the scandium manganese cadmium carbide Sc$_{2}$MnCdC (P4/mmm) was studied in PBEsol+DMFT (remark: not the ground state), where its electronic heat capacity coefficient γ equals 28.220 mJ/(mol K²).
Mn3B4 (Immm) (-2.4% biaxial strain in the (100) plane, other dimensions held) was studied in PBEsol+DMFT, where its electronic heat capacity coefficient γ equals 54.285 mJ/(mol K²).
Within PBEsol+DMFT, the tantalum niobium vanadium nitride TaNb$_{2}$VN$_{4}$ (P3m1) is found to have an electronic heat capacity coefficient γ of 0.976 mJ/(mol K²).
Within PBEsol+DMFT, the barium copper oxide Ba$_{2}$CuO$_{4}$ (I4/mmm) (same cell size and shape as Ba$_{2}$AgO$_{4}$) is found to have an electronic heat capacity coefficient γ of 2.534 mJ/(mol K²).
Within PBEsol+DMFT, Ti3GaO (Cmcm) is found to have an electronic heat capacity coefficient γ of 10.995 mJ/(mol K²).
Within PBEsol+DMFT, VPd$_{5}$ intermetallic (Cmmm) is found to have an electronic heat capacity coefficient γ of 32.238 mJ/(mol K²).
MoCu$_{2}$ intermetallic (Cmcm) (same cell size and shape as TiCu$_{2}$) was studied in PBEsol+DMFT, where its electronic heat capacity coefficient γ equals 7.047 mJ/(mol K²).
the yttrium iron carbide YFeC$_{2}$ (Amm2) was studied in PBEsol+DMFT, where its electronic heat capacity coefficient γ equals 13.724 mJ/(mol K²).
Ta$_{4}$Ti$_{3}$ intermetallic (P6/mmm) was studied in PBEsol+DMFT, where its electronic heat capacity coefficient γ equals 31.955 mJ/(mol K²).
Within PBEsol+DMFT, the chromium palladium carbide Cr$_{2}$Pd$_{2}$C (R-3m) is found to have an electronic heat capacity coefficient γ of 16.965 mJ/(mol K²).
Within PBEsol+DMFT, NiAg2Cu4 (R3m) is found to have an electronic heat capacity coefficient γ of 10.850 mJ/(mol K²).
Within PBEsol+DMFT, NbW (Cmmm) is found to have an electronic heat capacity coefficient γ of 2.864 mJ/(mol K²).